- LuTaO4(010) (P2/c) with a Zn3Mo2O9(001) (P2_1/m) overlayer: r²SCAN+rVV10 with HSE06 band edges valence band offset Ev(Zn3Mo2O9) − Ev(LuTaO4) 0.794 eV, conduction band offset Ec(Zn3Mo2O9) − Ec(LuTaO4) -0.509 eV
- Fd-3m Si(100) on Fddd RuAl2(001): r²SCAN+rVV10 with HSE06 band edges valence band offset Ev(Si) − Ev(RuAl2) -0.74 eV, conduction band offset Ec(Si) − Ec(RuAl2) -0.21 eV
- SiS2(010) (Ibam) with an As2Te3(001) (C2/m) overlayer: r²SCAN+rVV10 with HSE06 band edges valence band offset Ev(As2Te3) − Ev(SiS2) 2.06 eV, conduction band offset Ec(As2Te3) − Ec(SiS2) -1.15 eV
- Pna21 BiInO3(100) on I4mm BaSrTi2O6(100) [perovskite (110)]: r²SCAN+rVV10 with HSE06 band edges valence band offset Ev(BiInO3) − Ev(BaSrTi2O6) 0.19 eV
- CaGa4O7(20-1) (C2/c) with a ZnTiO3(0001) (R-3) overlayer: r²SCAN+rVV10 with HSE06 band edges valence band offset Ev(ZnTiO3) − Ev(CaGa4O7) -0.180 eV, conduction band offset Ec(ZnTiO3) − Ec(CaGa4O7) 0.0955 eV
- GaN(10-10) (P6_3mc) with a BeSiN2(010) (Pna2_1) overlayer: r²SCAN+rVV10 with HSE06 band edges valence band offset Ev(BeSiN2) − Ev(GaN) -0.874 eV, conduction band offset Ec(BeSiN2) − Ec(GaN) 2.43 eV
- Bi2Te2S(0001) (R-3m) with a HfO2(111) (Fm-3m) overlayer: r²SCAN+rVV10 with HSE06 band edges valence band offset Ev(HfO2) − Ev(Bi2Te2S) -2.17 eV, conduction band offset Ec(HfO2) − Ec(Bi2Te2S) 3.03 eV
- Li2Te(111) (Fm-3m) with a BaTiO3(110) (P4mm) overlayer, fit 2: r²SCAN+rVV10 with HSE06 band edges valence band offset Ev(BaTiO3) − Ev(Li2Te) -2.51 eV, conduction band offset Ec(BaTiO3) − Ec(Li2Te) -2.14 eV
- P-3m1 BaMg2Bi2(10-11) on Fm-3m HfO2(110), fit 2: r²SCAN+rVV10 with HSE06 band edges valence band offset Ev(BaMg2Bi2) − Ev(HfO2) 4.20 eV, conduction band offset Ec(BaMg2Bi2) − Ec(HfO2) -0.663 eV
- PbS(111) (Fm-3m) with an Al2O3(0001) (R-3c) overlayer: r²SCAN+rVV10 with HSE06 band edges valence band offset Ev(Al2O3) − Ev(PbS) -3.99 eV
- P63/mmc MoSe2(0001) on I4/mmm Ba2SnO4(001): r²SCAN+rVV10 with HSE06 band edges valence band offset Ev(MoSe2) − Ev(Ba2SnO4) 0.109 eV, conduction band offset Ec(MoSe2) − Ec(Ba2SnO4) -2.91 eV
- Ga2AsP(100) (P-4m2) [zincblende (110)] with a ThS2(100) (Pnma) overlayer: r²SCAN+rVV10 with HSE06 band edges valence band offset Ev(ThS2) − Ev(Ga2AsP) -1.03 eV, conduction band offset Ec(ThS2) − Ec(Ga2AsP) -1.14 eV
- HgCdTe2(112) (P-4m2) [zincblende (110)] with a Cu2ZnGeS4(110) (I-42m) overlayer: r²SCAN+rVV10 with HSE06 band edges valence band offset Ev(Cu2ZnGeS4) − Ev(HgCdTe2) -0.312 eV, conduction band offset Ec(Cu2ZnGeS4) − Ec(HgCdTe2) 0.917 eV
- HfO2(001) (P4_2/nmc) with a Ca3VN3(100) (Cmcm) overlayer: r²SCAN+rVV10 with HSE06 band edges valence band offset Ev(Ca3VN3) − Ev(HfO2) 4.34 eV, conduction band offset Ec(Ca3VN3) − Ec(HfO2) -0.0582 eV
- P63/mmc BN(0001) on P3121 Te(10-10): r²SCAN+rVV10 with HSE06 band edges valence band offset Ev(BN) − Ev(Te) -1.97 eV, conduction band offset Ec(BN) − Ec(Te) 3.14 eV
- GaGeTe(0001) (R-3m) with a GaAs(111)A (F-43m) overlayer, fit 2: r²SCAN+rVV10 with HSE06 band edges valence band offset Ev(GaAs) − Ev(GaGeTe) 0.549 eV, conduction band offset Ec(GaAs) − Ec(GaGeTe) 1.05 eV
- MnTe(0001) (P6_3/mmc) with a SrF2(111) (Fm-3m) overlayer: r²SCAN+rVV10 with HSE06 band edges valence band offset Ev(SrF2) − Ev(MnTe) -3.76 eV, conduction band offset Ec(SrF2) − Ec(MnTe) 4.24 eV
- CuInS2(110) (I-42d) with a Li2S(110) (Fm-3m) overlayer: r²SCAN+rVV10 with HSE06 band edges valence band offset Ev(Li2S) − Ev(CuInS2) -1.30 eV, conduction band offset Ec(Li2S) − Ec(CuInS2) 1.84 eV
- GeO2(10-11) (P3_121) with an In2Se3(10-10) (P6_1) overlayer: r²SCAN+rVV10 with HSE06 band edges valence band offset Ev(In2Se3) − Ev(GeO2) 2.91 eV, conduction band offset Ec(In2Se3) − Ec(GeO2) -0.65 eV
- ZnSe(110) (F-43m) with a LiO(10-10) (P6_3/mmc) overlayer: r²SCAN+rVV10 with HSE06 band edges valence band offset Ev(LiO) − Ev(ZnSe) 1.38 eV, conduction band offset Ec(LiO) − Ec(ZnSe) 3.40 eV
- P3121 Te(10-10) on Pnnm RuAs2(101): r²SCAN+rVV10 with HSE06 band edges valence band offset Ev(Te) − Ev(RuAs2) 0.30 eV, conduction band offset Ec(Te) − Ec(RuAs2) -0.29 eV
- LaScO3(111) (Pnma) with a RbO(011) (Immm) overlayer: r²SCAN+rVV10 with HSE06 band edges valence band offset Ev(RbO) − Ev(LaScO3) 2.10 eV, conduction band offset Ec(RbO) − Ec(LaScO3) -0.24 eV
- NiBr2(0001) (R-3m) with a Li3P(0001) (P6_3/mmc) overlayer: r²SCAN+rVV10 with HSE06 band edges valence band offset Ev(Li3P) − Ev(NiBr2) 2.02 eV, conduction band offset Ec(Li3P) − Ec(NiBr2) 0.02 eV
- NaBr(110) (Fm-3m) with a GeS2(001) (P2_1/c) overlayer: r²SCAN+rVV10 with HSE06 band edges valence band offset Ev(GeS2) − Ev(NaBr) -0.20 eV, conduction band offset Ec(GeS2) − Ec(NaBr) -2.08 eV
- Fm-3m RbF(100) on R-3m RbPrSe2(10-11): r²SCAN+rVV10 with HSE06 band edges (remark: 4f levels left out) valence band offset Ev(RbF) − Ev(RbPrSe2) -2.96 eV, conduction band offset Ec(RbF) − Ec(RbPrSe2) 2.27 eV
- Ba2HfS4(001) (I4/mmm) with a BAsO4(100) (I-4) overlayer: r²SCAN+rVV10 with HSE06 band edges valence band offset Ev(BAsO4) − Ev(Ba2HfS4) -4.41 eV, conduction band offset Ec(BAsO4) − Ec(Ba2HfS4) 0.712 eV
- Si(110) (Fd-3m) with a Ba2MgWO6(100) (Fm-3m) overlayer, fit 2: r²SCAN+rVV10 with HSE06 band edges valence band offset Ev(Ba2MgWO6) − Ev(Si) -3.57 eV, conduction band offset Ec(Ba2MgWO6) − Ec(Si) -0.402 eV
- Fm-3m NaF(100) on R-3m NaErS2(10-11): r²SCAN+rVV10 with HSE06 band edges (remark: 4f levels left out) valence band offset Ev(NaF) − Ev(NaErS2) -3.51 eV, conduction band offset Ec(NaF) − Ec(NaErS2) 2.18 eV
- Ba2TiO4(001) (P2_1/c) with a MgI2(01-11) (P-3m1) overlayer: r²SCAN+rVV10 with HSE06 band edges valence band offset Ev(MgI2) − Ev(Ba2TiO4) 1.15 eV, conduction band offset Ec(MgI2) − Ec(Ba2TiO4) -0.476 eV
- SrSi6N8(010) (Imm2) with an InSe(0001) (P6_3/mmc) overlayer: r²SCAN+rVV10 with HSE06 band edges valence band offset Ev(InSe) − Ev(SrSi6N8) 1.04 eV, conduction band offset Ec(InSe) − Ec(SrSi6N8) -2.28 eV
- MgWO4(010) (P2/c) with a CaZn2P2(0001) (P-3m1) overlayer: r²SCAN+rVV10 with HSE06 band edges valence band offset Ev(CaZn2P2) − Ev(MgWO4) 4.04 eV, conduction band offset Ec(CaZn2P2) − Ec(MgWO4) 0.72 eV
- BiVO4(010) (C2/c) with a Lu2O3(100) (Ia-3) overlayer: r²SCAN+rVV10 with HSE06 band edges valence band offset Ev(Lu2O3) − Ev(BiVO4) -0.0543 eV, conduction band offset Ec(Lu2O3) − Ec(BiVO4) 2.52 eV